Simulation summary

According to PET-MAD-S 1.6 (machine-learned potential), Ir1 V3 Zr2 (space group R$\bar{3}$m) has an elastic constant C$_{44}$ of 66.00 GPa, a Poisson's ratio (Voigt–Reuss–Hill average) of 0.321, a speed of sound (longitudinal, polycrystalline) of 4.894 km/s, a S-wave velocity of the polycrystalline material of 2.512 km/s and a θ$_{D}$^el of 327.8 K.

At the DFT-PBEsol level, Cu1 Ti1 Y1 (space group P4/nmm) shows an elastic constant C$_{44}$ of 34.89 GPa, a Poisson's ratio (Voigt–Reuss–Hill average) of 0.328, a speed of sound (longitudinal, polycrystalline) of 4.804 km/s, a S-wave velocity of the polycrystalline material of 2.430 km/s and a θ$_{D}$^el of 301.1 K.